{"formula": "SrRuFeGe2", "sg": "No. 22", "xc": "BEEF-vdW", "cell volume [Å³]": 382.6, "number of formula units Z": 4, "volume per atom [Å³]": 19.13}
{"formula": "Ba4SeS5", "sg": "Cm", "xc": "OFR2", "cell volume [Å³]": 577.5, "number of formula units Z": 2}
{"formula": "Ba2BiF2", "sg": "No. 139", "xc": "r2SCAN+rVV10", "cell volume [Å³]": 276.1, "number of atoms in the cell": 10, "volume per atom [Å³]": 27.61}
{"formula": "Zr8Co2N", "sg": "No. 12", "xc": "DFT-r2SCAN", "cell volume (22 atoms) [Å³]": 415.4}